{"compound": "D022 Pt3V", "method": "r²SCAN", "lattice vibrational entropy at 50 K [J/(mol K)]": 15.6, "lattice vibrational entropy at 100 K [J/(mol K)]": 52.8, "lattice vibrational entropy at 200 K [J/(mol K)]": 110.0, "lattice vibrational entropy at 298 K [J/(mol K)]": 147.2, "lattice vibrational entropy at 600 K [J/(mol K)]": 215.2, "lattice vibrational entropy at 1000 K [J/(mol K)]": 266.0}
{"compound": "Ni5Sn", "space_group": "Cmmm", "method": "PBEsol+DMFT", "Sommerfeld coefficient γ [mJ/(mol K²)]": 30.858}
{"compound": "ordered InP0.5As0.5", "space_group": "No. 115", "method": "GGA-PBEsol", "lowest optical phonon frequency at Γ (imaginary shown as negative) [cm-1]": 48.76, "orientation-averaged linear thermal expansion coefficient αL(300 K) [10⁻⁶/K]": 4.819, "Grüneisen parameter at 300 K": 0.613, "isobaric heat capacity at 300 K [J/(mol K)]": 46.58, "entropy at 298.15 K [J/(mol K)]": 71.40}
{"compound": "AuNiFe2N", "space_group": "No. 123", "method": "r²SCAN", "energy above the convex hull [meV atom⁻¹]": 5, "atomization energy per atom [eV per atom]": 4.54, "N(EF) [per eV per atom]": 0.39, "bare electronic specific heat coefficient γ [mJ/(mol K²)]": 4.55, "mass per unit volume [g/cm3]": 10.83, "formation energy with SOC [eV per atom]": -0.107}
{"compound": "Pd2USi2", "space_group": "No. 139", "experimental value": "Sommerfeld coefficient = 30 mJ/(mol K²) (ThCr2Si2 type, approximate, specific heat)", "method": "r²SCAN", "energy above the convex hull [meV atom⁻¹]": 0.0, "atomization energy per atom [eV per atom]": 5.34, "N(EF) [per eV per atom]": 0.66, "bare electronic specific heat coefficient γ [mJ/(mol K²)]": 7.75, "mass per unit volume [g/cm3]": 9.79, "formation energy with SOC [eV per atom]": -0.739}
{"compound": "molybdenum disulfide (MoS2)", "space_group": "No. 136", "method": "PBEsol+DMFT", "Sommerfeld coefficient γ [mJ/(mol K²)]": 5.157}
{"compound": "FeCu2AsO6", "space_group": "No. 1", "method": "r2SCAN+U", "CV,m at 50 K [J/(mol K)]": 20, "CV,m at 100 K [J/(mol K)]": 70, "CV,m at 200 K [J/(mol K)]": 149, "CV,m at 298 K [J/(mol K)]": 191, "CV,m at 600 K [J/(mol K)]": 232, "CV,m at 1000 K [J/(mol K)]": 243}
{"compound": "ZrTaBN glass (atomic ratio Zr:Ta:B:N = 50:10:5:35)", "method": "r²SCAN", "remark": "a learned potential made the glass; some cells are partly ordered", "vibrational entropy S_vib at 300 K [k_B per atom]": 2.93, "E_ZPE [meV atom⁻¹]": 53.5}